- CuInTeS [No. 24]: Boltzmann equation in the hybrid HSE06 ratio of coherences' conductivity κ<sub>C</sub> to total lattice thermal conductivity at 300 K (Boltzmann equation, HSE06) 2.08 %, κ<sub>L</sub> anisotropy (max/min) at 300 K from the HSE06 phonon BTE 1.17, lattice thermal conductivity along the least conductive direction at 300 K (BTE, HSE06) 4.22 W/m-K, HSE06 average phonon linewidth-to-frequency ratio at 300 K 3.0 %, mean phonon thermal conductivity at 300 K from Boltzmann transport with the HSE06 hybrid functional 4.57 W/m-K
- orthorhombic ZnSnN<sub>2</sub> [No. 33]: Boltzmann equation in the hybrid HSE06 ratio of coherences' conductivity κ<sub>C</sub> to total lattice thermal conductivity at 300 K (Boltzmann equation, HSE06) 0.55 %, κ<sub>L</sub> anisotropy (max/min) at 300 K from the HSE06 phonon BTE 1.08, lattice thermal conductivity along the least conductive direction at 300 K (BTE, HSE06) 44.31 W/m-K, mean frequency-normalised phonon linewidth at 300 K from HSE06 Boltzmann transport 0.43 %, average lattice thermal conductivity at 300 K (HSE06) 46.0 W/m-K
- MnIrO<sub>4</sub> [No. 109]: Boltzmann equation in the hybrid HSE06 ratio of coherences' conductivity κ<sub>C</sub> to total lattice thermal conductivity at 300 K (Boltzmann equation, HSE06) 0.00 %, mean frequency-normalised phonon linewidth at 300 K from HSE06 Boltzmann transport 0.50 %
- CaZrN<sub>2</sub> [No. 166]: Boltzmann equation in the hybrid HSE06 ratio of coherences' conductivity κ<sub>C</sub> to total lattice thermal conductivity at 300 K (Boltzmann equation, HSE06) 1.95 %, κ<sub>L</sub> anisotropy (max/min) at 300 K from the HSE06 phonon BTE 1.71, lattice thermal conductivity along the least conductive direction at 300 K (BTE, HSE06) 8.91 W/m-K, mean frequency-normalised phonon linewidth at 300 K from HSE06 Boltzmann transport 2.19 %, average lattice thermal conductivity at 300 K (HSE06) 13.2 W/m-K